DFT results

| Crystal | Symmetry | Method | DOS at E_F [per eV per atom] |
|---|---|---|---|
| ScZrCS | P63mc | DFT (r2SCAN) | 0.39 |